Computed values

According to r2SCAN+rVV10, Sn2SeBr2 (C2/m, no. 12) has a volume of 31.0 Å³ per atom.